| Compound | Symmetry | Theory | Result |
|---|---|---|---|
| ZrNiBi | F-43m | r2SCAN | free-carrier plasma frequency 4.2 eV; root mean square electron velocity on the Fermi surface 0.45 ×10⁶ m/s; electronic density of states N(EF) for both spin directions 0.69 per eV per atom; total e–ph coupling constant 0.65; transport EPC parameter 0.81; λtr-weighted median phonon energy 10 meV |
| Ni16La7 | I-42m, no. 121 | r2SCAN | free-carrier plasma frequency 1.8 eV; root mean square electron velocity on the Fermi surface 0.18 ×10⁶ m/s; electronic density of states N(EF) for both spin directions 0.64 per eV per atom; total e–ph coupling constant 0.42; transport EPC parameter 0.43; λtr-weighted median phonon energy 11 meV |
| InNiEr | P-62m, no. 189 | r2SCAN | free-carrier plasma frequency 3.8 eV; root mean square electron velocity on the Fermi surface 0.37 ×10⁶ m/s; electronic density of states N(EF) for both spin directions 0.82 per eV per atom; total e–ph coupling constant 0.55; transport EPC parameter 0.54; λtr-weighted median phonon energy 11 meV |
| AlIr2TaCa | I-4m2, no. 119 | r2SCAN | free-carrier plasma frequency 3.7 eV; root mean square electron velocity on the Fermi surface 0.37 ×10⁶ m/s; ω_log 12 meV; ħω̄_2 17 meV; λ⟨ω²⟩ 150 meV²; phonon energy at which the cumulative electron-phonon coupling λ(ω) reaches half its total 12 meV |
| In2Pd4La | I4/mmm, no. 139 | r2SCAN | plasma frequency along the a axis 5.3 eV; ħω_p,c 5.2 eV |
| Cu2TbLiP2 | P-3m1, no. 164 | r2SCAN | plasma frequency along the a axis 1.9 eV; ħω_p,c 2.1 eV |
| IrRhTa6 | Pm-3, no. 200 | r2SCAN | free-carrier plasma frequency 3.8 eV; root mean square electron velocity on the Fermi surface 0.53 ×10⁶ m/s; ω_log 16 meV; ħω̄_2 17 meV; λ⟨ω²⟩ 71 meV²; phonon energy at which the cumulative electron-phonon coupling λ(ω) reaches half its total 16 meV |
| NiSrGe3 | I4mm, no. 107 | r2SCAN | plasma frequency along the a axis 5.2 eV; ħω_p,c 4.1 eV |
| shandite Sn2Ni3S2 | - | PBEsol + SOC | free-carrier plasma frequency 3.1 eV; root mean square electron velocity on the Fermi surface 0.35 ×10⁶ m/s; electronic density of states N(EF) for both spin directions 0.47 per eV per atom; total e–ph coupling constant 0.39; transport EPC parameter 0.37; λtr-weighted median phonon energy 14 meV |
| hP12-WB2 | P63/mmc, no. 194 | r2SCAN | free-carrier plasma frequency 5.7 eV; root mean square electron velocity on the Fermi surface 0.71 ×10⁶ m/s; electronic density of states N(EF) for both spin directions 0.23 per eV per atom; total e–ph coupling constant 0.36; transport EPC parameter 0.39; λtr-weighted median phonon energy 21 meV |
| D019 Al3Ti | - | r2SCAN | free-carrier plasma frequency 4.5 eV; root mean square electron velocity on the Fermi surface 0.48 ×10⁶ m/s; electronic density of states N(EF) for both spin directions 0.54 per eV per atom; total e–ph coupling constant 0.42; transport EPC parameter 0.44; λtr-weighted median phonon energy 26 meV |
| Zn3Pt | I4/mmm, no. 139 | r2SCAN | free-carrier plasma frequency 6.8 eV; root mean square electron velocity on the Fermi surface 1.07 ×10⁶ m/s; electronic density of states N(EF) for both spin directions 0.21 per eV per atom; total e–ph coupling constant 0.37; transport EPC parameter 0.41; λtr-weighted median phonon energy 9.5 meV |
| Ni2PdSb6 | P-31m | PBEsol + SOC | free-carrier plasma frequency 3.5 eV; root mean square electron velocity on the Fermi surface 0.52 ×10⁶ m/s; electronic density of states N(EF) for both spin directions 0.38 per eV per atom; total e–ph coupling constant 0.25; transport EPC parameter 0.26; λtr-weighted median phonon energy 13 meV |
| La3Sn7 | Cmmm | PBEsol + SOC | free-carrier plasma frequency 3.6 eV; root mean square electron velocity on the Fermi surface 0.46 ×10⁶ m/s; electronic density of states N(EF) for both spin directions 0.63 per eV per atom; total e–ph coupling constant 0.63; transport EPC parameter 0.65; λtr-weighted median phonon energy 9.3 meV |
| Zn4Rh2La | P42/mnm, no. 136 | r2SCAN | plasma frequency along the a axis 4.3 eV; ħω_p,c 5.6 eV |
| Cu3Ag | P4/mmm | r2SCAN | plasma frequency along the a axis 8.8 eV; ħω_p,c 8.4 eV |